DFT results

GeS2 (P42/nmc), neutral S vacancy (VS), S-rich chemical potentials by r²SCAN+rVV10 => defect formation energy without geometry optimisation 2.13 eV, net moment change 0.0 μ_B